Compound	Symmetry	Functional	Remark	Undoped electrical conductivity over relaxation time at 300 K [×10¹⁸ per Ω m s]	Undoped electrical conductivity over relaxation time at 600 K [×10¹⁸ per Ω m s]	Undoped electrical conductivity over relaxation time at 900 K [×10¹⁸ per Ω m s]
Sc₂Pt₃Si₂	Pbam	r2SCAN+SOC	The undoped crystal's own electrons and holes change the coefficient by 10 μV/K or more up to 10²¹ per cm³ at 300 K, up to 10²¹ at 600 K and up to 10²¹ at 900 K, and the second set's often at heavier doping and lower temperature too. Those values hang on the overlap, and on giving electrons and holes the same relaxation time. HSE06 gives these bands no gap	68	69	70